We ran r2SCAN on Yb2Au3Sn2 (space group R-3m) and found that its CIELAB lightness L* is 83, its colour parameter a* is -3, its CIE 1976 b* coordinate is 3 and its CIELAB chroma C* is 5. When LiBC4N4 (space group P-43m) is calculated with r2SCAN, the average Li Bader charge is 0.91 e, the average B Bader charge is 2.13 e, the average C Bader charge is 0.60 e and the average N Bader charge is -1.36 e.